Compound, Space group, Case, Theory, Remark, Result
Hf3Zr3IrSb2 (hafnium zirconium iridium antimonide), P-62m, -, r²SCAN, -, R at λ = 450 nm 49 %; R at λ = 550 nm 54 %; R at λ = 633 nm 54 %; R at λ = 650 nm 55 %
L12 NbCo3, Pm-3m, -, r²SCAN, -, lattice constant a 3.602 Å; calculated density 9.587 g/cm^3; average nearest-neighbor distance ⟨dNN⟩ 2.547 Å
NaAg2AlCl6 (sodium silver aluminum chloride), R3, -, G0W0+BSE, -, binding energy Eb of the lowest-energy direct exciton 0.867 eV; refractive index n at 589 nm with electron-hole interaction 1.874
Rb-Na-Hg compound RbNa8Hg4, I4/mmm, -, r2SCAN+rVV10, -, atomic volume 29.6 Å³/atom
ZnCr2TiO6, R3, -, r2SCAN+U and HSE06, -, maximum longitudinal piezoelectric stress coefficient 1.36 C/m2; longitudinal d_max 6.3 pC/N; largest shear piezoelectric strain coefficient 11.5 pC/N; magnitude of the hydrostatic piezoelectric coefficient dh 2.9 pC/N; longitudinal piezoelectric g constant maximised over direction 44.3 mV m/N; maximum piezoelectric coupling k² for the thickness mode 3.9 %
K2Mn3F8 (potassium manganese fluoride), C2/m, -, r2SCAN+U, -, E_above_hull 49 meV atom⁻¹; calculated density 3.05 g/cm^3
MgSe2 (magnesium selenide), R-3m, under biaxial strain of +1.2% in the (0001) plane, AM05, -, density of electronic states g(E) within roughly 0.2 eV on either side of the Fermi level 0.100 states/eV per atom; energy difference ΔE with respect to the unstrained lattice 1.820 meV atom⁻¹; direction-averaged in-plane stress σip (positive for tension) 1.012 GPa
K2Er2NpSe6 (potassium erbium neptunium selenide), C2/m, -, r2SCAN+rVV10, -, "largest local spin moment inside an atomic sphere, neglecting 4f moments 3.05 μB"
CaAu2ZnGa, I-4m2, -, r²SCAN, -, R at λ = 450 nm 70 %; R at λ = 550 nm 74 %; R at λ = 633 nm 77 %; R at λ = 650 nm 76 %
K2FeP2O7, P-421m, "neutral vacancy on the Fe sublattice, Fe-rich", r2SCAN+U, -, Δμ_tot 6 μB
La-Au compound LaAu3, P63/mmc, -, r²SCAN, -, c33 158.1 GPa; c44 37.01 GPa; Poisson's ratio (Hill) 0.365; aggregate compressional wave velocity VP 3.000 km s⁻¹; isotropic aggregate VS 1.381 km s⁻¹; Debye temperature from elastic wave velocities 163.6 K
KMnRuO6 (potassium manganese ruthenium oxide), P312, -, HSE, -, computed Eg 1.78 eV
Ca3YV4O12 (calcium yttrium vanadium oxide), Pm, -, r²SCAN, -, shortest V–O distance 1.86 Å; shortest Y–O distance 2.26 Å; shortest Ca–O distance 2.30 Å
C13H12MnN8, P-1, -, r2SCAN+rVV10, -, E_above_hull 265 meV atom⁻¹; cohesive energy of the solid 4.96 eV/atom; calculated density 1.64 g/cm^3
pyrite-type OsS2, -, positive charge carriers (holes), r2SCAN + spin-orbit coupling, "The undoped crystal's own electrons and holes change the coefficient by 10 μV/K or more up to 10²⁰ per cm³ at 300 K, up to 10²¹ at 600 K and up to 10²¹ at 900 K, and the second set's often at heavier doping and lower temperature too. Those values, of which some even have their sign reversed, hang on the gap, and on giving electrons and holes the same relaxation time. r2SCAN usually makes a gap too narrow. HSE06 gives these bands a gap of 0.67 eV", Seebeck coefficient S at room temperature and doping concentration 1e+18 cm⁻³ -87 μV K⁻¹; Seebeck coefficient S at room temperature and doping concentration 1e+19 cm⁻³ 24 μV K⁻¹; Seebeck coefficient S at room temperature and doping concentration 1e+20 cm⁻³ 264 μV K⁻¹; Seebeck coefficient S at room temperature and doping concentration 1e+21 cm⁻³ 133 μV K⁻¹
Bi3Te4 (bismuth telluride), R-3m, -, r2SCAN+rVV10, -, "Drude plasma energy ħΩ_p 3.61 eV; root mean square (RMS) electron velocity on the Fermi surface 6.06 ×10⁵ m/s; ρ0 × λ 24.9 ×10⁻¹⁶ Ω m²; ωp,min 2.55 eV; plasma frequency along the direction where it is highest 4.04 eV; figure of merit ρλ along the optimal transport axis 21.0 ×10⁻¹⁶ Ω m²"